Al3SmPb2O8 in Pn-3m, thallium on the lead site, in the growth environment that most promotes this defect | r2SCAN with HSE06 band edges (remark: further charges may be stable; The perfect crystal gains by a distortion that a defect or a carrier set off in another calculation, so it is probably unstable at 0 K, and these numbers are for the undistorted form) | energy of defect formation with the Fermi level at the gap centre 0.19 eV
ordered Hg0.25Cd0.75S in P-43m, cadmium vacancy, in the growth environment that most promotes this defect | r2SCAN+rVV10 with HSE06 band edges (remark: further charges may be stable) | energy of defect formation with the Fermi level at the gap centre 2.08 eV
Mg2ZnSeS2 in Cmc21, F on S's site, in the growth that favours it most | r2SCAN with HSE06 band edges (remark: further charges may be stable) | energy of defect formation with the Fermi level at the gap centre 1.12 eV
anorthite (CaAl2Si2O8) in P-1, B on Si's site, site 2i at 0.4 0.76 0.45, in the growth that favours it most | r2SCAN with HSE06 band edges (remark: further charges may be stable) | energy of defect formation with the Fermi level at the gap centre 0.94 eV
Ti4Ag2O9 in C2/m, strontium on the silver site, 4i site, fractional coordinates 0.06, 0, 0.16, in equilibrium with the competing phases the host would decompose into | r2SCAN with HSE06 band edges (remark: further charges may be stable) | energy of defect formation with the Fermi level at the gap centre 0.54 eV
HfAg2F6 in P-62m, sulfur on the fluorine site, Wyckoff site 3g, x = 0.66, y = 0, z = 0.5, growth conditions minimizing the defect's E_form | r2SCAN with HSE06 band edges | energy of defect formation with the Fermi level at the gap centre 3.27 eV
Ag2SnTeSe2 in Cmc21, Te on Se's site, in the growth that favours it most | r2SCAN+rVV10 with HSE06 band edges | energy of defect formation with the Fermi level at the gap centre -0.01 eV
Cd3BeTe4 in P-43m, interstitial Cd, in the growth that favours it most | r2SCAN+rVV10 with HSE06 band edges | energy of defect formation with the Fermi level at the gap centre 1.92 eV